[DFT-r2SCAN] Y3PtO (Cmcm): interband contribution to ε2 at 0.5 eV = 47, interband contribution to ε2 at 0.75 eV = 28, interband contribution to ε2 at 1 eV = 22, interband contribution to ε2 at 1.25 eV = 23, interband contribution to ε2 at 1.5 eV = 19, interband contribution to ε2 at 2 eV = 12
[DFT-r2SCAN] MgIrGa (I4mm): interband contribution to ε2 at 0.5 eV = 22, interband contribution to ε2 at 0.75 eV = 15, interband contribution to ε2 at 1 eV = 12, interband contribution to ε2 at 1.25 eV = 11, interband contribution to ε2 at 1.5 eV = 14, interband contribution to ε2 at 2 eV = 21
[DFT-r2SCAN] Zr5SbAs2 (I4/mcm): interband contribution to ε2 at 0.5 eV = 71, interband contribution to ε2 at 0.75 eV = 47, interband contribution to ε2 at 1 eV = 42, interband contribution to ε2 at 1.25 eV = 30, interband contribution to ε2 at 1.5 eV = 24, interband contribution to ε2 at 2 eV = 17
[DFT-r2SCAN] Pd5Bi4 (I4/m): interband contribution to ε2 at 0.5 eV = 106, interband contribution to ε2 at 0.75 eV = 64, interband contribution to ε2 at 1 eV = 48, interband contribution to ε2 at 1.25 eV = 42, interband contribution to ε2 at 1.5 eV = 27, interband contribution to ε2 at 2 eV = 18
[r2SCAN+rVV10] SnTe5 (C2/m): interband contribution to ε2 at 0.5 eV = 2.7, interband contribution to ε2 at 0.75 eV = 10, interband contribution to ε2 at 1 eV = 29, interband contribution to ε2 at 1.25 eV = 24, interband contribution to ε2 at 1.5 eV = 14, interband contribution to ε2 at 2 eV = 28
[DFT-r2SCAN] HfRhIrAl (F-43m): interband contribution to ε2 at 3 eV = 9.0, interband contribution to ε2 at 5 eV = 16
[DFT-r2SCAN] PtSbAs (P21/c): interband contribution to ε2 at 0.5 eV = 4.9, interband contribution to ε2 at 0.75 eV = 6.7, interband contribution to ε2 at 1 eV = 6.3, interband contribution to ε2 at 1.25 eV = 15, interband contribution to ε2 at 1.5 eV = 21, interband contribution to ε2 at 2 eV = 25
[r2SCAN+rVV10] Sn2SbTe (R-3m): interband contribution to ε2 at 3 eV = 9.9, interband contribution to ε2 at 5 eV = 2.1
[DFT-r2SCAN] Sc3Ir4Zn (R-3m): interband contribution to ε2 at 3 eV = 9.6, interband contribution to ε2 at 5 eV = 16
[DFT-r2SCAN] Sc6BiAs2S3 (C2/m): interband contribution to ε2 at 0.5 eV = 45, interband contribution to ε2 at 0.75 eV = 12, interband contribution to ε2 at 1 eV = 7.6, interband contribution to ε2 at 1.25 eV = 6.0, interband contribution to ε2 at 1.5 eV = 6.7, interband contribution to ε2 at 2 eV = 8.5
[DFT-r2SCAN] NbSb2 (C2/m): interband contribution to ε2 at 3 eV = 21, interband contribution to ε2 at 5 eV = 15
[DFT-r2SCAN] La2PtAu (P21/m): interband contribution to ε2 at 0.5 eV = 46, interband contribution to ε2 at 0.75 eV = 29, interband contribution to ε2 at 1 eV = 21, interband contribution to ε2 at 1.25 eV = 19, interband contribution to ε2 at 1.5 eV = 16, interband contribution to ε2 at 2 eV = 9.7
[DFT-r2SCAN] La2Zn3In3 (Pmmm): interband contribution to ε2 at 0.5 eV = 56, interband contribution to ε2 at 0.75 eV = 56, interband contribution to ε2 at 1 eV = 60, interband contribution to ε2 at 1.25 eV = 54, interband contribution to ε2 at 1.5 eV = 39, interband contribution to ε2 at 2 eV = 18
[DFT-r2SCAN] Sc5Al2As (I4/mcm): interband contribution to ε2 at 3 eV = 9.8, interband contribution to ε2 at 5 eV = 7.2
[DFT-r2SCAN] HfCu6Zn6 (Immm): interband contribution to ε2 at 3 eV = 9.2, interband contribution to ε2 at 5 eV = 6.8
[DFT-r2SCAN] Hf4GaC2Te (P-6m2): interband contribution to ε2 at 3 eV = 9.6, interband contribution to ε2 at 5 eV = 10
[DFT-r2SCAN] Mg7Au2In (I4/mmm): interband contribution to ε2 at 0.5 eV = 68, interband contribution to ε2 at 0.75 eV = 45, interband contribution to ε2 at 1 eV = 29, interband contribution to ε2 at 1.25 eV = 20, interband contribution to ε2 at 1.5 eV = 17, interband contribution to ε2 at 2 eV = 24
[DFT-r2SCAN] Nd2InGe2 (P4/mbm): interband contribution to ε2 at 0.5 eV = 28, interband contribution to ε2 at 0.75 eV = 22, interband contribution to ε2 at 1 eV = 26, interband contribution to ε2 at 1.25 eV = 28, interband contribution to ε2 at 1.5 eV = 25, interband contribution to ε2 at 2 eV = 25
[DFT-r2SCAN] HfPdPt (P-3m1): interband contribution to ε2 at 3 eV = 12, interband contribution to ε2 at 5 eV = 12
[DFT-r2SCAN] Sc4SiTe3 (I4/mmm): interband contribution to ε2 at 0.5 eV = 8.4, interband contribution to ε2 at 0.75 eV = 14, interband contribution to ε2 at 1 eV = 8.3, interband contribution to ε2 at 1.25 eV = 7.3, interband contribution to ε2 at 1.5 eV = 7.8, interband contribution to ε2 at 2 eV = 9.6
[DFT-r2SCAN] NiCu3 (Imm2): interband contribution to ε2 at 0.5 eV = 33, interband contribution to ε2 at 0.75 eV = 36, interband contribution to ε2 at 1 eV = 37, interband contribution to ε2 at 1.25 eV = 30, interband contribution to ε2 at 1.5 eV = 25, interband contribution to ε2 at 2 eV = 18
[DFT-r2SCAN] CaRh2B2 (Fddd): interband contribution to ε2 at 3 eV = 13, interband contribution to ε2 at 5 eV = 5.7
[DFT-r2SCAN] HfNiGa (P-62c): interband contribution to ε2 at 0.5 eV = 23, interband contribution to ε2 at 0.75 eV = 21, interband contribution to ε2 at 1 eV = 28, interband contribution to ε2 at 1.25 eV = 23, interband contribution to ε2 at 1.5 eV = 30, interband contribution to ε2 at 2 eV = 26
[DFT-r2SCAN] Sr2NiPt3Si4 (P-4m2): interband contribution to ε2 at 0.5 eV = 60, interband contribution to ε2 at 0.75 eV = 50, interband contribution to ε2 at 1 eV = 40, interband contribution to ε2 at 1.25 eV = 27, interband contribution to ε2 at 1.5 eV = 20, interband contribution to ε2 at 2 eV = 12
[DFT-r2SCAN] TaVFe2 (P4/mmm): interband contribution to ε2 at 0.5 eV = 59, interband contribution to ε2 at 0.75 eV = 71, interband contribution to ε2 at 1 eV = 46, interband contribution to ε2 at 1.25 eV = 32, interband contribution to ε2 at 1.5 eV = 26, interband contribution to ε2 at 2 eV = 20
[DFT-r2SCAN] TiNi2P2 (P-3m1): interband contribution to ε2 at 0.5 eV = 50, interband contribution to ε2 at 0.75 eV = 18, interband contribution to ε2 at 1 eV = 16, interband contribution to ε2 at 1.25 eV = 18, interband contribution to ε2 at 1.5 eV = 19, interband contribution to ε2 at 2 eV = 20
[DFT-r2SCAN] Mg2PdCu2 (R-3m): interband contribution to ε2 at 0.5 eV = 85, interband contribution to ε2 at 0.75 eV = 79, interband contribution to ε2 at 1 eV = 35, interband contribution to ε2 at 1.25 eV = 17, interband contribution to ε2 at 1.5 eV = 9.0, interband contribution to ε2 at 2 eV = 5.8
[DFT-r2SCAN] BaIrAl3 (Imma): interband contribution to ε2 at 3 eV = 16, interband contribution to ε2 at 5 eV = 7.1
[DFT-r2SCAN] TiVCo (Amm2): interband contribution to ε2 at 3 eV = 23, interband contribution to ε2 at 5 eV = 9.6
[DFT-r2SCAN] ScTaN2 (P63/mmc): interband contribution to ε2 at 3 eV = 15, interband contribution to ε2 at 5 eV = 6.3
[DFT-r2SCAN] L21 Fe2VGe: interband contribution to ε2 at 3 eV = 22, interband contribution to ε2 at 5 eV = 10
[r2SCAN+rVV10] Pd3TiSe4 (P-43m): interband contribution to ε2 at 0.5 eV = 69, interband contribution to ε2 at 0.75 eV = 22, interband contribution to ε2 at 1 eV = 14, interband contribution to ε2 at 1.25 eV = 18, interband contribution to ε2 at 1.5 eV = 13, interband contribution to ε2 at 2 eV = 2.7